Calculated properties

| Formula | Space group | Theory | Remark | Result |
|---|---|---|---|---|
| interface of β-(Al0.375Ga0.625)2O3 with β-Al0.75In0.25GaO3, coherently strained to (010)-oriented β-(Al0.375Ga0.625)2O3 | - | a dielectric-dependent hybrid + SOC | - | ΔE$_{c}$ (β-Al0.75In0.25GaO3 relative to β-(Al0.375Ga0.625)2O3) -0.293 eV; theoretical energy gap of β-(Al0.375Ga0.625)2O3 5.973 eV; theoretical energy gap of β-Al$_{0.75}$In$_{0.25}$GaO$_{3}$ 5.644 eV |
| tetragonal Ti$_{5}$Rh$_{4}$Pt | P4/mmm | DFT (LDA) | doubtful: it includes the strain energy of another functional's geometry | formation enthalpy -0.8 eV per atom |